Calculated properties

PET-OMAD-S (machine-learned potential) run on MgZn3Se4 in P-43m finished: unit-cell volume = 186.3 Å³, number of atoms in the cell = 8
PET-OMat-S (machine-learned potential) run on Ag3In3Y2 in P-6m2 finished: unit-cell volume = 204.5 Å³, number of formula units Z = 1
PBEsol run on O10Ta3V in P1 finished: unit-cell volume = 161.9 Å³, number of atoms in the cell = 14
PET-OMat-S (machine-learned potential) run on wurtzite SnC in P63mc finished: unit-cell volume = 65.55 Å³, number of atoms in the cell = 4
PBEsol run on ScHfB4 in Immm finished: unit-cell volume = 117.0 Å³, number of formula units Z = 2
PBEsol run on MgAg5Cd4 in P4/mmm finished: unit-cell volume = 180.4 Å³, number of atoms in the cell = 10
PBEsol run on Ag3AsO4 in P-43n finished: unit-cell volume (16 atoms) = 226.4 Å³, volume per atom = 14.15 Å³
PBE+D3(BJ) run on NbReSe2Te2 in P3m1 finished: unit-cell volume = 134.0 Å³, number of atoms in the cell = 6